Au2CuSnTe4 (space group I-42m) was studied in HSE12, where its unit cell volume (Z = 2) equals 483.6 Å³ and its volume per atom equals 30.22 Å³. H2SeSr2 (space group I4/mmm) was studied in PBEsol, where its unit cell volume (10 atoms) equals 195.8 Å³ and its volume per atom equals 19.58 Å³. In2NbTi3 (space group P-3m1) was studied in r2SCAN, where its cell volume equals 110.0 Å³, its number of atoms in the cell equals 6 and its volume per atom equals 18.33 Å³. Within SCAN+rVV10, rhombohedral BiI3 (space group R-3) is found to have a unit cell volume (hexagonal axes, 24 atoms) of 1030 Å³. Within r2SCAN, AlGaTa2 (space group Cmcm) is found to have a unit cell volume of 259.8 Å³, a number of atoms in the cell of 16 and a volume per atom of 16.24 Å³. Within r2SCAN, K3LuB24 (space group Amm2) is found to have a volume of the unit cell (Z = 2) of 584.6 Å³. Within r²SCAN+rVV10, TlOBr (space group Pmmn) is found to have a unit cell volume of 137.2 Å³, a number of formula units Z of 2 and a volume per atom of 22.87 Å³. Within HSE06, LaGa2 (space group Fd-3m) is found to have a unit-cell volume of 524.1 Å³, a number of atoms in the cell of 24 and a volume per atom of 21.84 Å³. Within MACE-MPA-0 (machine-learned potential), PbH4O2Br2 (space group C2/m) (remark: doubtful: it relaxed to a cell whose proportions differ from the given one's by over 8%) is found to have a cell volume (Z = 2) of 369.5 Å³. ScTe (space group Fm-3m) was studied in PBE, where its volume of the conventional unit cell (Z = 4) equals 205.0 Å³ and its volume per atom equals 25.63 Å³. Within rigid-ion Morse (force field), α-cristobalite O2Si is found to have a unit cell volume (Z = 4) of 159.4 Å³ and a volume per atom of 13.28 Å³. Cu3Pd7 (space group C2/m) was studied in r2SCAN, where its conventional cell volume equals 279.4 Å³, its number of atoms in the cell equals 20 and its volume per atom equals 13.97 Å³. Au3SeF (space group P1) was studied in r²SCAN+rVV10, where its cell volume equals 380.8 Å³ and its number of atoms in the cell equals 20. Within r²SCAN+rVV10, Bi2CaMn2 (space group P-3m1) is found to have a unit cell volume of 138.3 Å³ and a number of atoms in the cell of 5. Within SevenNet-l3i5 (machine-learned potential), CoRh (space group R-3m) is found to have a unit cell volume (hexagonal axes) of 75.10 Å³, a number of atoms in the cell of 6 and a volume per atom of 12.52 Å³. CuMoTi2 (space group P4/mmm) was studied in r2SCAN, where its volume of the unit cell equals 60.28 Å³ and its number of atoms in the cell equals 4. BaPPd (space group P2_13) was studied in r2SCAN, where its unit cell volume equals 287.6 Å³, its number of atoms in the cell equals 12 and its volume per atom equals 23.97 Å³. Within PET-OMat-S (machine-learned potential), Fe4MgZr (space group F-43m) is found to have a unit-cell volume of 327.1 Å³ and a number of formula units Z of 4. WZ AsIn was studied in LDA, where its volume of the conventional unit cell equals 111.5 Å³, its number of atoms in the cell equals 4 and its volume per atom equals 27.87 Å³. Within SevenNet-l3i5 (machine-learned potential), F6K2LuNa (space group I4/m) is found to have a unit cell volume of 333.2 Å³ and a number of formula units Z of 2. Ag2O3 (space group Pn-3m) was studied in TPSS, where its volume of the conventional unit cell equals 128.9 Å³ and its number of atoms in the cell equals 10. S4TaTi (space group P-6m2) was studied in PBE+D3(BJ), where its cell volume equals 111.4 Å³ and its number of formula units Z equals 1. As3Lu3TeZn (space group I-43m) was studied in r2SCAN, where its unit cell volume equals 1529 Å³ and its number of formula units Z equals 8. Within MACE-MPA-0 (machine-learned potential), fct CoPt is found to have a cell volume V of 27.05 Å³, a number of formula units Z of 1 and a volume per atom of 13.53 Å³. AlGa4InN6 (space group Cm) was studied in r²SCAN+D3(BJ)-ATM, where its unit cell volume equals 282.0 Å³ and its number of atoms in the cell equals 24. Within r²SCAN+SOC, Pd2SbTi (space group P4/mmm) is found to have a unit cell volume of 66.59 Å³ and a number of atoms in the cell of 4. C3SiTa4 (space group Pmm2) was studied in SevenNet-l3i5 (machine-learned potential) (remark: doubtful: it relaxed to a cell whose proportions differ from the given one's by over 8%), where its unit cell volume (8 atoms) equals 104.7 Å³ and its volume per atom equals 13.08 Å³. Within PET-OMAD-S (machine-learned potential), Al2LaPd2 (space group P4/nmm) is found to have a cell volume of 192.1 Å³ and a number of formula units Z of 2. AgSe3SrY (space group Cmcm) was studied in r²SCAN+rVV10, where its unit-cell volume equals 606.8 Å³ and its number of formula units Z equals 4. Ga2GeNa2Sn (space group P-6m2) was studied in PBEsol, where its unit-cell volume (6 atoms) equals 124.5 Å³. PdSi3Ti2V2 (space group Pm) was studied in PET-OMat-S (machine-learned potential), where its volume of the unit cell equals 117.6 Å³, its number of formula units Z equals 1 and its volume per atom equals 14.70 Å³. CsRhTe2 (space group R-3m) was studied in TM, where its unit cell volume (hexagonal axes) equals 363.0 Å³ and its number of formula units Z equals 3.